Computed values

KNi2TiO3(AsO4) (space group R-3) / r2SCAN+U / unit cell volume (hexagonal axes, 72 atoms): 925.2 Å³
Ta3As5 (space group Pmmm, #47) / DFT-PBE / unit cell volume (Z = 1): 138.2 Å³ / volume per atom: 17.28 Å³
A15 Zr3Au / MACE-MPA-0 (machine-learned potential) / unit cell volume: 164.9 Å³ / number of formula units Z: 2
Al2GeTe (space group I-42d, #122) / HSE06+D3 / unit cell volume (Z = 4): 411.5 Å³ / volume per atom: 25.72 Å³
Mo3Re5 (space group R32, #155) / DFT-r2SCAN / unit cell volume (hexagonal axes, Z = 3): 364.8 Å³
CrBr3 (space group R-3) / LAK / unit cell volume (hexagonal axes, 24 atoms): 673.2 Å³
HfZr3B4 (space group Cm, #8) / SG4 / unit cell volume: 209.0 Å³ / number of formula units Z: 2 / volume per atom: 13.07 Å³
HfSiSe (space group P4/nmm, #129) / DFT-PBEsol / unit cell volume: 105.4 Å³ / number of formula units Z: 2